Simulation summary

Ag3Ni5 in Cmmm, orthorhombic by PBEsol → compression modulus 174 GPa
Cu2MgS4Si in I-42m, tetragonal, point defect P_Si by r2SCAN with HSE06 band edges → ZPL for capture of a valence-band hole (initial charge state 0) 1.76 eV, E_rel (h⁺ capture at q = 0) 0.47 eV, mean phonon energy of the q → q + 1 hole-capture transition with q = 0 34 meV, lower-bound Huang-Rhys factor for capture of a hole by the defect with charge 0 13.7, classical barrier height E_b for nonradiative h⁺ capture at q = 0 0.88 eV, PL band maximum ħω_max for radiative capture of a VBM hole in charge state 0 1.29 eV